Calculated properties

| Crystal | Space group | Functional | Remark | Result |
|---|---|---|---|---|
| ordered Sc0.8Al0.2N | No. 166 | MACE-MPA-0+D3(BJ) (machine-learned potential) | - | volume of the unit cell (hexagonal axes) 318.6 Å³; number of atoms in the cell 30; volume per atom 10.62 Å³ |
| CsLiBrCl | No. 129 | r2SCAN+rVV10 | - | cell volume V (8 atoms) 242.7 Å³ |
| Mn5Si | No. 65 | PET-OMat-S (machine-learned potential) | - | cell volume V (12 atoms) 132.0 Å³; volume per atom 11.00 Å³ |
| Ni2SnSb | No. 38 | PET-OMat-S (machine-learned potential) | - | unit cell volume (8 atoms) 134.4 Å³; volume per atom 16.80 Å³ |
| silver subfluoride (Ag2F) | P-3m1 | r²SCAN | - | unit cell volume (3 atoms) 44.46 Å³ |
| UGa2 | No. 191 | GGA-PBEsol | doubtful: the cell's symmetry or starting geometry may have kept it from a lower structure | cell volume V 53.84 Å³; number of atoms in the cell 3 |
| Zr4Cu3AuAlGa3 | No. 160 | r²SCAN | - | volume of the conventional unit cell (hexagonal axes, 36 atoms) 664.9 Å³ |
| Na2SnWO6 | No. 148 | PET-OMat-S (machine-learned potential) | - | conventional cell volume (hexagonal axes) 365.9 Å³; number of atoms in the cell 30 |
| CdHg3STe3 | Pmm2 | PET-OMAD-S (machine-learned potential) | - | cell volume V (8 atoms) 255.3 Å³; volume per atom 31.91 Å³ |
| Mg3Sc(AsO4)(SO4)3 | P-4m2 | r²SCAN | - | volume of the conventional unit cell (24 atoms) 253.2 Å³; volume per atom 10.55 Å³ |
| KNaMg2Bi2 | No. 99 | PET-OMat-S (machine-learned potential) | - | unit cell volume 195.5 Å³; number of formula units Z 1 |
| Sc2FeRuIn2 | No. 38 | SOGGA | - | volume of the unit cell (12 atoms) 205.5 Å³ |
| NbVSe4 | No. 194 | r2SCAN+rVV10 | - | unit-cell volume 256.6 Å³; number of atoms in the cell 12 |
| CaGdZn2Ge2 | P-3m1 | r²SCAN | - | unit cell volume (Z = 1) 127.4 Å³; volume per atom 21.23 Å³ |
| HfSnTi2O8 | No. 5 | SevenNet-0+D3(BJ) (machine-learned potential) | - | unit cell volume 255.2 Å³; number of atoms in the cell 24 |
| Ge5As4P25 | No. 2 | r2SCAN+rVV10 | - | volume of the unit cell (Z = 2) 1459 Å³; volume per atom 21.45 Å³ |
| TaNiCu4 | No. 216 | r²SCAN | - | cell volume 294.7 Å³; number of atoms in the cell 24 |
| MnZr3Se8 | R-3m | r2SCAN+rVV10 | - | unit cell volume (hexagonal axes) 906.8 Å³; number of formula units Z 3 |
| SnSi2Ge3 | No. 119 | r²SCAN | - | unit cell volume (12 atoms) 282.6 Å³ |
| Sr4PdSe3 | P-6m2 | r2SCAN+rVV10 | - | unit cell volume 481.8 Å³; number of formula units Z 2; volume per atom 30.11 Å³ |
| NaCuZrSe3 | No. 62 | r²SCAN | - | volume of the unit cell (24 atoms) 540.7 Å³; volume per atom 22.53 Å³ |
| Pd4Ni2Ge3 | No. 38 | GGA-PBE | - | cell volume 260.1 Å³; number of formula units Z 2 |
| ScZrGa2 | No. 47 | GGA-PBEsol | - | unit cell volume (4 atoms) 72.35 Å³ |
| tetragonal PTO | No. 99 | r2SCAN+rVV10 | - | cell volume V (Z = 1) 63.25 Å³; volume per atom 12.65 Å³ |